When CoPdPt2 (R3m) is calculated with r2SCAN, the magnitude of ms(Co) with SOC is 2.27 μB, the magnitude of ms(Pd) with SOC is 0.33 μB, the magnitude of ms(Pt) with SOC is 0.36 μB and the total spin magnetic moment with spin-orbit coupling is 3.17 μB per formula unit.

We ran r2SCAN on NiPd9Sn2 (P4/mmm) and found that its magnitude of ms(Ni) with SOC is 1.29 μB and its total spin magnetic moment with spin-orbit coupling is 2.07 μB per formula unit.